1. Ge$_{9}$Sn (R3m): PBE bulk modulus 55 GPa
2. Pb$_{3}$Sr (Pm$\bar{3}$m): PBEsol bulk modulus 40 GPa
3. zinc-blende GaP, at p = 0.5 GPa: PBEsol bulk modulus 87 GPa [observed: GaP (F-43m) at ambient pressure: bulk modulus 88.3 GPa]
4. AsGdLuS (R3m): r2SCAN bulk modulus 89 GPa